Task: estimate the MACE-MPA-0 (machine-learned potential) result for Ag2GaBSSe3 [P1].
Answer: cell volume (8 atoms) 175.0 Å³